r²SCAN+U gives Fe3B7O14 in Cc a single-crystal elastic constant C46 of -9.6 GPa.

r²SCAN+U predicts that Cr2Y2O7 in I4_1/a has a single-crystal elastic constant C11 of 335 GPa, a single-crystal elastic constant C12 of 157 GPa, a single-crystal elastic constant C13 of 134 GPa, a single-crystal elastic constant C33 of 358 GPa, a single-crystal elastic constant C44 of 91.2 GPa and a single-crystal elastic constant C66 of 117 GPa.

r2SCAN gives Al4RuLa in Pmma a single-crystal elastic constant C44 of 68.4 GPa, a single-crystal elastic constant C55 of 52.2 GPa and a single-crystal elastic constant C66 of 82.8 GPa.

r2SCAN gives LaCaSi3 in Cmcm a single-crystal elastic constant C44 of 41.3 GPa, a single-crystal elastic constant C55 of 67.0 GPa and a single-crystal elastic constant C66 of 48.5 GPa.

r2SCAN gives Ca3Cu3As4O16 in P2_1/c a single-crystal elastic constant C46 of -2.3 GPa.

r2SCAN predicts that Pd6Fe in C2/m has a single-crystal elastic constant C44 of 90.5 GPa, a single-crystal elastic constant C55 of 56.9 GPa, a single-crystal elastic constant C66 of 90.4 GPa, a single-crystal elastic constant C15 of -26.0 GPa, a single-crystal elastic constant C25 of -2.0 GPa and a single-crystal elastic constant C35 of 28.2 GPa.

r²SCAN+U gives Mn2VO7P in Cm a single-crystal elastic constant C44 of 66.4 GPa, a single-crystal elastic constant C55 of 50.1 GPa, a single-crystal elastic constant C66 of 35.8 GPa, a single-crystal elastic constant C15 of 13.1 GPa, a single-crystal elastic constant C25 of 17.4 GPa and a single-crystal elastic constant C35 of 6.4 GPa.

r2SCAN predicts that NiMnScSi2 in I-4m2 has a single-crystal elastic constant C11 of 197 GPa, a single-crystal elastic constant C12 of 88.5 GPa, a single-crystal elastic constant C13 of 83.6 GPa, a single-crystal elastic constant C33 of 222 GPa, a single-crystal elastic constant C44 of 75.6 GPa and a single-crystal elastic constant C66 of 65.4 GPa.